Simulation summary

r2SCAN+U and HSE06 run on triclinic Fe₂GeO₅ (#2) finished: electronic contribution to the dielectric constant = 4.49, ionic dielectric constant = 9.74, index of refraction = 2.12, birefringence Δn = 0.105, normal-incidence reflectance below the band gap = 0.129, electronic polarizability α_e = 11.4 Å³ per formula unit
r2SCAN run on tetragonal Hf₂AgIn (#123) finished: bulk resistivity times mean free path along the axis where the product is largest = 19.0 ×10⁻¹⁶ Ω m²
r2SCAN+rVV10 run on hexagonal TlScSe₂ (#194) finished: B_0 = 50 GPa
r2SCAN run on orthorhombic trizinc divanadate (#64) finished: shear modulus G = 52.3 GPa, Young modulus = 138 GPa, lateral contraction ratio ν = 0.32, mass density = 4.91 g/cc, bulk modulus B = 130 GPa, universal anisotropy index (5G_V/G_R + K_V/K_R − 6) = 0.34 [observed: density = 5000 kg/m³, bulk modulus = 120 GPa (kagome staircase, orthorhombic, XRD under pressure)]